| crystal | symmetry | functional | magnetic moment [μB/atom] |
|---|---|---|---|
| trigonal As2MgO6 | No. 162 | HSE06 hybrid DFT | 0.00 |